Simulation summary

Task: estimate the r2SCAN meta-GGA result for CaNi2Zn3 [P6/mmm].
Answer: net magnetization 0.00 Bohr magnetons per atom

Task: estimate the r2SCAN meta-GGA result for the (11-1) surface of Ba2LaBiO6 [C2/m] (ending in O over 2 Ba and, on the other side, ending in O over LaBiO2).
Answer: mean surface excess energy per unit area 0.88 J/m², energy of occupied surface states above the valence band maximum 0.36 eV, lowest empty surface level below the bottom of the conduction band 0.94 eV and average isotropic surface stress (positive = tensile) 0.7 N/m

Q: What does rVV10 give for ordered W0.5Mo0.5S1.75Se0.25 [P3m1] ((0001) in-plane biaxial strain of +1.5%, no out-of-plane cell relaxation)?
A: The E_strain is 6.736 meV per atom and the mean in-plane stress (negative in compression) is 3.692 GPa.

Q: What does r2SCAN meta-GGA give for BaRuAsF [P4/nmm]?
A: The Re(ε) at 633 nm is 11 and the dielectric loss factor ε″ at 633 nm wavelength is 20.

Q: What does DD-PBE0 give for GaO [Immm] ((001)-plane biaxial strain: +1.5%)?
A: The calculated band gap is 3.19 eV.

Q: What does GGA-PBEsol give for ordered Pb2SnSTe1.5Se0.5 [Cm]?
A: The formation energy per atom is -0.41 eV atom⁻¹.

Q: What does r2SCAN+rVV10 and r2SCAN give for BaAg2ZrS4 [I222]?
A: The mean longitudinal optical phonon energy is 23 meV.

Task: estimate the r2SCAN meta-GGA result for Sc2RuGe2 [C2/m].
Answer: imaginary part of the interband dielectric function at 3 eV 15 and imaginary part of the interband dielectric function at 5 eV 9.5

Task: estimate the r2SCAN+rVV10 and r2SCAN result for MgBe2Te3 [Cc] (remark: signs depend on the cell's orientation).
Answer: e11 -0.03 C m⁻², e12 0.00 C m⁻², e13 0.02 C m⁻², e15 -0.04 C m⁻², e24 -0.04 C m⁻² and e26 0.01 C m⁻²

Q: What does r2SCAN meta-GGA give for Au3Zn2 [Fdd2]?
A: The electronic DOS at the Fermi energy is 0.22 per eV per atom.

Task: estimate the r2SCAN meta-GGA result for KBeScF6 [P21/m].
Answer: conduction-band density-of-states effective mass 11 mₑ, effective density of states in the conduction band at 300 K 9.4e+20 per cm³, ΔE to next CB 0.21 eV, mh* 9.8 mₑ, valence-band density-of-states effective mass 7.7 mₑ and hole effective density of states (Nv) at 300 K 5.3e+20 per cm³

Task: estimate the r2SCAN meta-GGA result for SrGaPO [P63mc] (temperature: 600 K).
Answer: frequency below which phonons contribute 50% of κL in 100 nm grains 93 cm⁻¹ and frequency below which phonons contribute 90% of κL in 100 nm grains 173 cm⁻¹

Q: What does r2SCAN+rVV10 give for Ba2IrSnN [P4/mmm]?
A: The absorption cross section per particle volume (C_abs/V) for a small sphere immersed in water, 400 to 700 nm is 26 μm²/μm³ and the absorption cross section per particle volume (C_abs/V) for a small sphere immersed in water, 700 to 1350 nm is 10 μm²/μm³.

Task: estimate the r2SCAN meta-GGA result for 189Os Mössbauer spectroscopy of NdOsSi3 [I4mm].
Answer: isomer shift δ at the Os site referred to the iridium-189 source -0.49 mm/s

Task: estimate the r2SCAN meta-GGA result for MgPd7Sb2As2 [I4/mmm].
Answer: width of the hyperbolic region 0.00 eV and absorptive part ε2 of the interband dielectric function averaged from 800 to 2500 nm 48

Q: What does HSE06 hybrid DFT give for interstitial C in amorphous Zr2Al2O7 (remark: this method missed its lab check; a learned potential made the glass; only 3 of 6 sites gave a value)?
A: The standard deviation of the site distribution of vertical levels for the +3 to +2 transition, referenced to the valence band top is 0.60 eV and the standard deviation of the site distribution of vertical levels for the 0 to -1 transition, referenced to the valence band top is 0.12 eV.

Task: estimate the r2SCAN meta-GGA result for NaCl-type YSe.
Answer: reflectivity for light of wavelength 450 nm 21 %, reflectivity for light of wavelength 550 nm 61 %, reflectivity for light of wavelength 633 nm 78 % and reflectivity for light of wavelength 650 nm 80 %

Task: estimate the GGA-PBEsol result for NiMn [R-3m] (remark: without LO-TO splitting).
Answer: highest phonon wavenumber at q = 0 (without LO–TO splitting) 315 cm⁻¹

Task: estimate the r2SCAN meta-GGA result for ScNi6Ga6 [Immm].
Answer: ρλ figure of merit along the worst transport axis 23.6 ×10⁻¹⁶ Ω m² and spin polarisation of the current 5 %

Task: estimate the r2SCAN+U+rVV10 result for chalconatronite (Na2Cu(CO3)2·3H2O).
Answer: average net Bader charge per Na atom 0.89 e, average net Bader charge per Cu atom 1.25 e, average net Bader charge per H atom 0.62 e, average net Bader charge per C atom 2.35 e and average net Bader charge per O atom -1.28 e

Task: estimate the G0W0 from r2SCAN result for MgZr4N5 [I4/m].
Answer: hot-electron lifetime at 2 eV (G0W0) 7.1 fs, G0W0 electron inelastic scattering length at 2 eV 4.5 nm, G0W0 electron inelastic scattering length at 5 eV 1.2 nm, G0W0 hole lifetime at 2 eV 5.0 fs and inelastic mean free path (IMFP) of 2 eV holes from G₀W₀ 3.74 nm

Q: What does r2SCAN+rVV10 give for C21H14FIO2S [P-1]?
A: The formation energy per atom is -0.08 eV atom⁻¹.

Q: What does r2SCAN meta-GGA give for K2CeUO6 [Fm-3m]?
A: The U 6d PDOS per atom integrated over occupied states is 1.8, the barycentre of the filled part of the U 6d band referenced to the valence band edge Ev is -2.89 eV, the U 5f PDOS per atom integrated over occupied states is 2.5, the barycentre of the filled part of the U 5f band referenced to the valence band edge Ev is -1.73 eV, the O 2p PDOS per atom integrated over occupied states is 4.7 and the barycentre of the filled part of the O 2p band referenced to the valence band edge Ev is -1.74 eV.

Q: What does WC give for RbIrS2 [R-3m] (on the lattice of CsIrS2)?
A: The calculated band gap is 1.04 eV.